1. Tl3OBr in #194: r²SCAN+rVV10 second-order elastic constant C11 51.1 GPa, second-order elastic constant C12 22.9 GPa, second-order elastic constant C13 13.7 GPa, second-order elastic constant C33 59.8 GPa, second-order elastic constant C44 8.4 GPa
2. MgAgAs in P4/nmm, on the lattice of MgAgSb: PBEsol density of states within about 0.2 eV of the Fermi energy 0.118 states/eV per atom
3. Li6OF4 in #63: r2SCAN mh* along a 0.58 m_0
4. BaDyCo4O7 in #36: r²SCAN+U Co–O nearest-neighbor distance 1.85 Å, Dy–O nearest-neighbor distance 2.22 Å, Ba–O nearest-neighbor distance 2.79 Å
5. CaRuBN in #129: r2SCAN color coordinate L* 77, a* value 8, b* value -2, C*ab 8
6. Ti5TaC6 in #12, (010) surface, top layer Ti2C2, then TiTaC2: r2SCAN scalar surface stress ½ Tr f (positive if tensile) 0.7 N/m
7. W3Se2S4 in #156: r²SCAN+rVV10 valence-band separation Ev1 − Ev2 0.15 eV
8. AuSn4Te2Se in P2/m: r²SCAN+rVV10 reflectivity at 450 nm 69 %, reflectivity at 550 nm 69 %, reflectivity at 633 nm 67 %, reflectivity at 650 nm 67 %
9. Y3Cu4Si2 in C2/m: MS1 density of states within about 0.2 eV of the Fermi energy 0.404 states/eV per atom
10. K4Tb3HoS8 in #166: r²SCAN+rVV10 heat of formation -2.20 eV per atom
11. MnGa4Al in #140: r2SCAN number of 3d electrons per manganese atom in filled states 5.9, centroid of the occupied Mn 3d PDOS (EF = 0) -2.32 eV, number of 4s electrons per gallium atom in filled states 1.1, centroid of the occupied Ga 4s PDOS (EF = 0) -5.91 eV, number of 4p electrons per gallium atom in filled states 2.0, centroid of the occupied Ga 4p PDOS (EF = 0) -3.75 eV
12. RbTlTiO3 in #63: r²SCAN + SOC spin-orbit-induced spin splitting in the valence band 0.00 meV, spin-splitting parameter α of the valence band 0.00 eV Å, magnitude of the conduction-band spin splitting 0.00 meV, spin-splitting strength α in the conduction band 0.00 eV Å
13. La2Cu2Al3 in #12: r2SCAN number of 5d electrons per lanthanum atom in filled states 2.3, centroid of the occupied La 5d PDOS (EF = 0) -1.70 eV, number of 4f electrons per lanthanum atom in filled states 0.1, centroid of the occupied La 4f PDOS (EF = 0) -1.44 eV, number of 3d electrons per copper atom in filled states 9.7, centroid of the occupied Cu 3d PDOS (EF = 0) -3.58 eV
14. KYb3F10 in #225, temperature: 600 K: r2SCAN phonon thermal conductivity 1.7 W m-1 K-1, lattice thermal conductivity without isotope scattering 1.7 W m-1 K-1, lattice thermal conductivity of a polycrystal with 100 nm grains 1.5 W m-1 K-1, thermal diffusivity due to phonons 0.56 mm²/s, constant-volume volumetric heat capacity ρc_v 3.03 MJ/(m³ K), heat-capacity-weighted anharmonic linewidth (% of frequency) 8.0
15. Si19C20 in P31m, (0001) surface: r2SCAN surface formation energy 3.46 J/m2
16. KAlO2 in P-3m1: PBEsol frequency of the lowest Γ-point optical mode (negative values denote imaginary frequencies) 108.7 cm⁻¹, average lattice thermal conductivity at 300 K 15.45 W m-1 K-1, basal-plane (⊥ c) lattice thermal conductivity at T = 300 K 17.17 W m-1 K-1, κph ∥ c at 300 K 12.01 W m-1 K-1, mean κ_lat of the monoisotopic crystal at T = 300 K 15.55 W m-1 K-1
17. Cd2SnGeP4 in #82, (101) surface, top layer a half layer of P, then Cd, P and Sn, from the bulk band edges: HSE06 E_vac − E_VBM 5.04 eV
18. Ni3Au2CuSn6 in #164, (10-10) surface, film thickness 7.0 Å: PBEsol theoretical band-gap energy 0.00 eV
19. Sc8ZnC4 in C2/m: r2SCAN orbital-resolved DOS at EF for Sc 3d (eV⁻¹ per Sc atom) 0.66, orbital-resolved DOS at EF for Zn 3d (eV⁻¹ per Zn atom) 0.005, orbital-resolved DOS at EF for C 2p (eV⁻¹ per C atom) 0.049
20. HgCd4S5 in #160: r²SCAN + SOC (remark: The undoped crystal's own electrons and holes change the coefficient by 10 μV/K or more up to 10¹⁸ per cm³ at 900 K, and the second set's often at heavier doping and lower temperature too. Those values hang on the gap, and on giving electrons and holes the same relaxation time. r2SCAN usually makes a gap too narrow. HSE06 gives these bands a gap of 1.54 eV) intrinsic a-axis conductivity normalised by the relaxation time τ at 600 K 0.00059 ×10¹⁸ per Ω m s, intrinsic a-axis conductivity normalised by the relaxation time τ at 900 K 0.021 ×10¹⁸ per Ω m s, undoped conductivity σ along lattice vector c divided by scattering time τ at 600 K 0.00042 ×10¹⁸ per Ω m s, undoped conductivity σ along lattice vector c divided by scattering time τ at 900 K 0.014 ×10¹⁸ per Ω m s
21. Rb2C6O4Br2·2H2O in #14: r²SCAN+rVV10 unsigned quadrupole coupling constant (QCC) of Br 550 MHz, highest zero-field quadrupole resonance frequency of the Br nuclei 275 MHz
22. ZrTiTe4 in #10, +1% [001] uniaxial strain: rev-vdW-DF2 mean atomic volume 28.3 Å3/atom
23. WPd5Cu4 in #123: r2SCAN plasma frequency 5.32 eV, rms Fermi velocity ⟨v_F²⟩^(1/2) 5.48 ×10⁵ m/s, electrical resistivity times electron MFP 10.5 ×10⁻¹⁶ Ω m², minimum plasma energy ħω_p 4.28 eV, maximum plasma frequency 5.78 eV, ρλ product along the best axis 8.73 ×10⁻¹⁶ Ω m²
24. AgPSe in Pnma: r2SCAN color coordinate L* 65, a* value 0.00, b* value -3, C*ab 3
25. AlGeSe in #186: r²SCAN+rVV10 magnetic moment per atom 0.00 μB per atom
26. NaLi4I5 in #139: HSE06 theoretical band-gap energy 5.15 eV
27. Cs2MgInSb2 in Ibam: r²SCAN+rVV10 mean net atomic charge of Cs from Bader analysis 0.68 e, mean net atomic charge of Mg from Bader analysis 1.49 e, mean net atomic charge of In from Bader analysis 0.25 e, mean net atomic charge of Sb from Bader analysis -1.55 e
28. KZnNpS3 in Cmcm: r²SCAN+rVV10 mean atomic volume 25.1 Å3/atom
29. BeAl2O4 (101) covered by AlGaN2 (100) [wurtzite (11-20)]: r²SCAN+rVV10 work of interfacial separation 1.73 J/m2, shortest interatomic distance across the interface 1.61 Å, interface dipole (ID) 1.04 eV
30. α-Co in #194, (0001) surface, film thickness 17.9 Å: HSE06 (remark: doubtful: it includes the strain energy of another functional's geometry) surface formation energy 0.54 J/m2 [measured: Co (β (HCP), P63/mmc): mean surface energy 2.1 J/m²]
31. C4H2Cl2N4O2 in #15, substitutional fluorine impurity at the oxygen site (F_O), 8f site at (0.02, 0.16, 0.08): r²SCAN+rVV10 with HSE06 band edges zero-phonon line energy E_ZPL for capture of a hole by the defect with charge -1 2.18 eV, relaxation energy E_rel (hole capture, initial charge -1) 0.76 eV, average phonon energy ⟨ħω⟩ for hole trapping at a defect of charge -1 80 meV, classical barrier ΔEb for non-radiative hole capture in the -1 charge state 0.67 eV, photoluminescence peak energy for radiative recombination of a valence-band hole with the defect in charge state -1 1.43 eV, PL band width W(300 K) for hole capture by the -1 state 0.61 eV
32. Ba2Bi2O7 in #74, substitutional lanthanum impurity at the barium site (La_Ba), Wyckoff position 4a (0, 0, 0): HSE06 (remark: further charges may be stable) transition level ε(+/0) measured from the VBM 1.42 eV, transition level ε(+/0) measured down from the CBM 0.01 eV